Computed values

At the r2SCAN+U level, Ag₃CoCl₂F₆ (#2) shows a ΔE to next VB (same spin) of 0.05 eV. At the r2SCAN+rVV10 shifted to the HSE06 gap level, C₃₀H₈F₁₀N₄ (#2) shows a computed onset–gap separation (E_onset − E_gap) of 0.01 eV, a direct optical absorption onset E_onset at 10 μm⁻¹ of 2.13 eV and an ideal solar cell efficiency for a 0.5 μm thick absorber with direct absorption only of 26.6 %. At the DFT (r2SCAN) level, Ti₂Ir₅Pt (#55) shows an unscreened free-carrier plasma energy ħω_p of 4.65 eV, a smallest principal Drude plasma energy ħω_p of 4.22 eV, an absorptance averaged over the solar spectrum in the opaque limit of 38 %, a daylight transmittance of a 10 nm film of 8 %, a hyperbolic spectral bandwidth Δ(ħω) of 0.00 eV and an average interband dielectric loss factor ε″ over the 800–2500 nm band of 36. According to DFT (r2SCAN), tetragonal BaO2 (I4/mmm) has a largest phonon frequency in the Brillouin zone of 912 cm⁻¹, a ⟨ω_ph⟩ of 251 cm⁻¹, a Debye temperature from the first moment of the phonon density of states of 481 K, a widest phononic band gap of 552 cm⁻¹, a zero-point vibrational energy of 46.6 meV/atom and a constant-volume specific heat (Cv, 298 K) of 0.381 J/g·K. According to DFT (LDA), SnGeO₃ (#148) (remark: doubtful: it includes the strain energy of another functional's geometry) has a formation energy per atom of -1.86 eV per atom. At the r2SCAN+rVV10 level, tetragonal CsN₃(101) with a β-WP₂(010) overlayer shows a shortest interfacial contact distance of 2.23 angstrom and an interface dipole potential step ΔV of 2.15 eV. At the hybrid DFT (HSE06) level, Zr_Sc–Zr_Sc in cubic scandia (#206) shows a pairing energy (> 0 is attractive) for Fermi level at the host's own trapped hole's level of -0.27 eV, a pairing energy (> 0 is attractive) for E_F at midgap of -0.27 eV, a pairing energy (> 0 is attractive) for E_F at the CBM of 0.00 eV and a pairing energy (> 0 is attractive) for neutral defects of 0.74 eV. At the DFT-PBEsol level, RbLiSnCl6 (P312) shows a computed direct band gap of 3.035 eV. According to DFT (r2SCAN), ZrTiIr (#74) (remark: metallic, and in good metals electrons carry most of the heat) has an electron thermal conductivity k_e at 300 K (WF law) of 21 W/m·K, a B/G of 2.23, a speed of longitudinal sound waves of 5.31 km s⁻¹, a shear-wave speed c_s of 2.81 km s⁻¹, a mean acoustic wave velocity of 3.14 km s⁻¹, a Debye temperature θ_D of 360 K and a minimum lattice thermal conductivity of 0.90 W/m·K. According to DFT (r2SCAN), the v_O× defect in Sr₆YAl(BO₃)₆ (#148) (site 18f at 0.03 0.87 0.15, O-rich) has an unrelaxed defect formation energy of 6.72 eV and a net moment change of 0.0 μ_B. According to DFT (r2SCAN), Sr₂Rh₃CuSb₄ (#115) has a L* of 72, a color coordinate a* of 5, a color parameter b* of 13 and a C* value in CIELAB color space of 14. At the DFT (r2SCAN) level, Sr₅Ca₂ (#12) shows an electric field gradient V_zz at Ca of -0.20 ×10²¹ V/m², a (V_xx − V_yy)/V_zz at the Ca site of 0.71, a magnitude of e²qQ/h at the Ca site of 0.202 MHz and a maximum calcium nuclear quadrupole resonance (NQR) frequency of 0.041 MHz.